Computed values

We ran r2SCAN on the 237Np Mössbauer effect in K2Np3O14Te2 (P-1, no. 2) and found that its mean isomer shift against NpAl2 is -51 mm/s.